{"compound": "Li2RaSiS4", "space_group": "I-42m, No. 121", "system": "neutral radium-site vacancy (V_{Ra}), cell size N_atoms = 32", "method": "mTASK", "computed largest energy gap near the Fermi level [eV]": 4.975, "computed ε(lowest unoccupied) − ε(highest occupied) [eV]": 0.000}
{"compound": "RbPtO2", "space_group": "Cmcm, No. 63", "method": "r2SCAN meta-GGA", "enthalpy of formation [eV/atom]": -1.0}
{"compound": "Rb2CuCl4", "space_group": "Cmce, No. 64", "method": "LAK", "K0 [GPa]": 20}
{"compound": "SrCu2Al2", "space_group": "P4/nmm, No. 129", "method": "r2SCAN meta-GGA", "average atomic basin volume of strontium from Bader analysis [Å^3]": 18.5, "average atomic basin volume of copper from Bader analysis [Å^3]": 24.3, "average atomic basin volume of aluminum from Bader analysis [Å^3]": 14.5}
{"compound": "Nb(110)/Nb3S4(10-10) junction", "method": "r²SCAN+rVV10", "W_sep [J m⁻²]": 3.34, "minimum atom–atom distance between film and substrate [Å]": 2.50, "contact potential across the interface [eV]": -0.49}
{"compound": "BaGeF6", "space_group": "R-3m, No. 166", "method": "r2SCAN meta-GGA", "elastic stiffness constant C11 [GPa]": 104, "elastic stiffness constant C12 [GPa]": 43.0, "elastic stiffness constant C13 [GPa]": 29.2, "elastic stiffness constant C33 [GPa]": 128, "elastic stiffness constant C44 [GPa]": 18.8, "elastic stiffness constant C14 [GPa]": 0.3}
{"compound": "Ga8SbAs7", "space_group": "F-43m, No. 216", "system": "As(3d5/2) photoemission peak", "method": "HSE06 hybrid DFT", "BE relative to the VBM [eV]": 40.20}
{"compound": "CsPbBO3", "space_group": "P213, No. 198", "method": "r2SCAN meta-GGA", "computed band gap Eg [eV]": 4.0}
{"compound": "LaPdZnGe2", "space_group": "I-4m2, No. 119", "method": "r2SCAN meta-GGA", "bulk resistivity times mean free path along the axis where the product is largest [×10⁻¹⁶ Ω m²]": 23.1}
{"compound": "tetragonal Rb2TeI6", "space_group": "P4/mnc, No. 128", "system": "(101) slab, I-terminated, with RbI beneath", "method": "r²SCAN+rVV10", "surface energy γ [J m⁻²]": 0.1}
{"compound": "Rb2PdS2", "space_group": "Immm, No. 71", "method": "r²SCAN+rVV10", "principal EFG component Vzz at the Rb site [×10²¹ V/m²]": 4.73, "(Vxx − Vyy)/Vzz at the Rb site": 0.46, "modulus of the rubidium nuclear quadrupole coupling e²Qq/h [MHz]": 15.3, "highest nuclear quadrupole resonance frequency of rubidium [MHz]": 7.89, "principal EFG component Vzz at the S site [×10²¹ V/m²]": -9.76, "(Vxx − Vyy)/Vzz at the S site": 0.35}
{"compound": "CdP2(100)/Cu3VS4(100) junction", "method": "r²SCAN+rVV10", "minimum atom–atom distance between film and substrate [Å]": 2.17}
{"compound": "Li2B10H10", "space_group": "P6422, No. 181", "method": "r2SCAN meta-GGA", "remark": "without LO-TO splitting", "highest optical phonon frequency at Γ [cm⁻¹]": 2605}
{"compound": "NiCo(TeO3)2", "space_group": "C2", "system": "at 300 K", "method": "r²SCAN+U", "median velocity of phonons carrying heat along the best-conducting direction [km/s]": 1.8, "κ-weighted median phonon lifetime for transport along the most conductive direction [ps]": 7.9}
{"compound": "Cr5Al", "space_group": "C2/m, No. 12", "method": "HSE06 hybrid DFT", "density of electronic states g(E) within roughly 0.2 eV on either side of the Fermi level [states/eV per atom]": 0.393, "G_Hill [GPa]": 143.5, "Hill-averaged Young's modulus [GPa]": 360.1, "VRH Poisson's ratio": 0.255, "longitudinal sound velocity vl (polycrystalline) [km/s]": 7.981, "vt (polycrystal) [km/s]": 4.577}
{"compound": "CaMgIn4S8", "space_group": "R3m, No. 160", "system": "electron transport", "method": "HSE06 + spin-orbit coupling", "S at carrier concentration 1e+18 cm⁻³ and T = 900 K [μV/K]": -398, "S at carrier concentration 1e+19 cm⁻³ and T = 900 K [μV/K]": -209, "S at carrier concentration 1e+20 cm⁻³ and T = 900 K [μV/K]": -72}
{"compound": "HfTiO4", "space_group": "Cmmm", "method": "r2SCAN meta-GGA", "mh* along b [m0]": 1.8, "mh* along a [m0]": 2.0, "c-axis hole effective mass [m0]": 2.2}
{"compound": "Rh2PtCu", "space_group": "R3m", "method": "r2SCAN meta-GGA", "N(EF) with SOC [per eV per atom]": 1.22, "cohesive energy with SOC [eV/atom]": 4.91}
{"compound": "BaNi2TiO6", "space_group": "Ama2, No. 40", "method": "r²SCAN+U", "net magnetization [μB/atom]": 0.0}
{"compound": "LiBaMnH6", "space_group": "P-6m2", "method": "r2SCAN meta-GGA", "site-resolved magnetic moment (Mn) [μB]": 2.31, "site-resolved magnetic moment (H) [μB]": -0.03}
{"compound": "Sn4STe3", "space_group": "R-3m, No. 166", "system": "under uniaxial strain of +1% in the [11-20] direction", "method": "r2SCAN meta-GGA", "total energy per atom referenced to zero strain [meV per atom]": 0.430, "uniaxial tensile stress (negative in compression) [GPa]": 0.473}
{"compound": "Sr2AlGeAs", "space_group": "P21/m, No. 11", "method": "r²SCAN+rVV10", "E_above_hull [meV per atom]": 81, "cohesive energy [eV/atom]": 3.80, "ρ [g/cm³]": 3.96}
{"compound": "inverse spinel NiCo2O4", "space_group": "Imma, No. 74", "method": "HSE06 hybrid DFT", "computed band gap Eg [eV]": 3.3}
{"compound": "Sr2Ni2Cu2SiGe", "space_group": "P3m1", "system": "2 + 2 superlattice", "method": "r2SCAN meta-GGA", "ρ [g/cm³]": 5.601, "mean NN distance [Å]": 2.541, "a-axis lattice constant [Å]": 4.106, "lattice parameter c [Å]": 21.13, "avg. distance from Si to its 6 NNs [Å]": 2.399, "avg. distance from Ge to its 6 NNs [Å]": 2.406}